Within r2SCAN+D4, Hg2TeSe (space group Pmn21) is found to have a volume of the unit cell of 247.5 Å³ and a number of formula units Z of 2.

Within r²SCAN, NbTiSi (space group P4/nmm) is found to have a volume of the unit cell of 94.50 Å³ and a number of atoms in the cell of 6.

HfSi6 (space group Pmn21) was studied in r²SCAN, where its cell volume V equals 270.2 Å³ and its number of formula units Z equals 2.

barium metaniobate (BaNb2O6) (space group Pmma) was studied in r²SCAN, where its unit cell volume (Z = 2) equals 253.9 Å³.